MoWCo$_{4}$ in P-6m2, No. 187 / DFT-PBEsol / cell volume V 138.7 Å³ / number of formula units Z 2
Zr15AlSi16 in C2 / DFT-r2SCAN / volume of the unit cell 1121 Å³ / number of atoms in the cell 64
HfSiN$_{2}$O in Cm, No. 8 / SevenNet-0 (machine-learned potential) / unit cell volume (20 atoms) 286.5 Å³
BiTeOF$_{7}$ in P-1, No. 2 / DFT-HSE06 / cell volume V (20 atoms) 371.8 Å³ / volume per atom 18.59 Å³
ScTi$_{2}$TaRu$_{4}$ in P4/mmm, No. 123 / DFT-r2SCAN / unit cell volume 121.5 Å³ / number of atoms in the cell 8
AgHg$_{2}$GaSe$_{4}$ in I-42m, No. 121 / DFT (LDA) / cell volume 410.3 Å³ / number of formula units Z 2
Zr$_{2}$BeSiSb$_{2}$ in P-4m2, No. 115 / DFT-r2SCAN / unit cell volume 122.2 Å³ / number of formula units Z 1 / volume per atom 20.36 Å³
Rh in P63/mmc / DFT-PBE / unit cell volume 56.24 Å³ / number of atoms in the cell 4
Sn$_{3}$Ge$_{4}$Si$_{3}$ in Cm, No. 8 / GFN1-xTB (tight binding) / cell volume V (20 atoms) 520.8 Å³
V4O5F7 in P1 / r2SCAN+U / unit cell volume 196.6 Å³ / number of atoms in the cell 16
Sr$_{3}$PbSe$_{4}$ in P4/mmm, No. 123 / DFT-r2SCAN / cell volume V 244.4 Å³ / number of formula units Z 1
Ba$_{2}$LuBiO$_{6}$ in Fm-3m, No. 225 / DFT-PBE / volume of the unit cell 639.2 Å³ / number of atoms in the cell 40